Simulation summary

Q: What does DFT-r2SCAN give for Al2SbY5 (I4/mcm)?
A: The ρλ along the worst axis is 32.7 ×10⁻¹⁶ Ω m² and the spin polarization of the current is 27 %.

Task: estimate the r²SCAN+U+rVV10 result for Ag3Cl7Cr (Cm).
Answer: magnetization M 0.24 Bohr magnetons per atom

Q: What does r²SCAN+rVV10 give for Ba4Te3Br2 (C2/m)?
A: The CBM effective mass is 0.61 mₑ.

Task: estimate the DFT-PBEsol result for Co2GeLa2Pb3Si2 (C2).
Answer: D(E) averaged from about 0.4 eV below to about 0.4 eV above EF 0.417 states/eV per atom, polycrystalline shear modulus in the Voigt-Reuss-Hill approximation 43.87 GPa, Young's modulus (Voigt–Reuss–Hill average) 112.2 GPa, highest Γ-point phonon frequency of the simulation cell 393.5 cm⁻¹, mixing enthalpy with respect to I4mm LaCoGe2Si and I4mm LaCoPb2Si 24.5 meV/atom and isotropic Poisson ratio (VRH) 0.279

Task: estimate the r²SCAN+rVV10 shifted to the HSE06 gap result for AmI6NaRb2 (R-3m).
Answer: refractive index for 589 nm light polarised normal to the c axis 1.69 and n (E ∥ c, λ = 589 nm) 2.36

Task: estimate the DFT-r2SCAN result for IrP2 (P21/c) (at 300 K).
Answer: frequency at which the normalised accumulated lattice thermal conductivity reaches 50% 83 cm⁻¹ and frequency at which the normalised accumulated lattice thermal conductivity reaches 90% 135 cm⁻¹

Q: What does DFT-r2SCAN give for Ir2Mn (Cm)?
A: The modulus of rigidity (G) is 136 GPa and the modulus of elasticity in tension is 347 GPa.

Q: What does r²SCAN+rVV10 give for Ag3Br7Ir (Cm)?
A: The ħω_p is 0.40 eV, the Fermi velocity vF (rms) is 0.88 ×10⁵ m/s, the electrical resistivity times electron MFP is 292 ×10⁻¹⁶ Ω m², the ħω_p,min is 0.26 eV, the highest plasma frequency ωp in any direction is 0.48 eV and the ρ × λ (best axis) is 231 ×10⁻¹⁶ Ω m².

Q: What does DFT-r2SCAN give for Hf7O16Ru (P1)?
A: The maximum atomic magnetic moment μ_max is 1.11 μB, the Js is 0.00 T and the magnetic energy difference ΔE = E_other − EFM (lowest-energy other order) is -2 meV per magnetic atom.

Q: What does DFT-r2SCAN give for Cs2H6Si (Fm-3m)?
A: The modulus of rigidity (G) is 9 GPa and the modulus of elasticity in tension is 23 GPa.

Task: estimate the r²SCAN+U result for Ba2LaMoO6 (C2/m).
Answer: modulus of rigidity (G) 41.4 GPa, modulus of elasticity in tension 112 GPa, Poisson ratio 0.35, ρ 6.29 g/cc, bulk modulus −V(∂P/∂V) 127 GPa and universal anisotropy index (5G_V/GR + KV/KR − 6) 1.1

Task: estimate the DFT-r2SCAN result for Rh4Sc4Y3 (Immm).
Answer: real part of the dielectric function at 633 nm 1.2 and ε″(633 nm) 15

Task: estimate the DFT-PBEsol result for Ge3Pt4SiTi4 (Amm2) (remark: doubtful).
Answer: direction-averaged optical dielectric constant 18.87, mean κ_lat (T = 300 K) 22.61 W m-1 K-1, average κL at room temperature (isotopically pure) 23.02 W m-1 K-1 and zero-frequency electronic refractive index (directional average) 4.344

Q: What does DFT-r2SCAN give for CaGeO12S3 (R3c)?
A: The maximum TSM electromechanical coupling k² is 0.5 %, the maximum e31,f of a clamped film is 0.14 C m⁻² and the (e31,f²/ε)_max is 0.33 GPa.

Q: What does DFT-r2SCAN give for Al2AuBa (R3m)?
A: The ρλ along the worst axis is 21.6 ×10⁻¹⁶ Ω m².

Q: What does DFT-r2SCAN give for Ir6LiMn (Fm-3m)?
A: The bulk modulus B0 is 272 GPa.